DFT results

formula, space group, system, method, avg. lattice thermal conductivity (LTC) at room temperature with the r2SCAN meta-GGA [W/m-K], "κ_lat along the lowest-conductivity axis (T = 300 K, BTE, r²SCAN) [W/m-K]", ratio of maximum to minimum directional lattice thermal conductivity at room temperature from the Boltzmann transport equation with the r2SCAN functional, "mean ratio of phonon line width to phonon frequency at room temperature (DFT-BTE, r2SCAN) [%]", r2SCAN BTE coherent share of κ_lat at room temperature [%]
GaGe2Si2As, P3m1, temperature: 300, Boltzmann equation in r2SCAN, 51.6, 42.82, 1.31, 0.28, 0.32
CsNb3O8, Cmcm, temperature: 300, Boltzmann equation in r2SCAN, 2.55, 1.00, 4.65, 2.78, 12.71
CsLu(SeO3)Br2, P21/c, temperature: 300, Boltzmann equation in r2SCAN, 0.48, 0.20, 3.23, 7.90, 39.00